* Mo₃W in R3̄m: PBEsol + spin-orbit coupling plasma frequency along the a axis 8.1 eV, c-axis plasma frequency 8.2 eV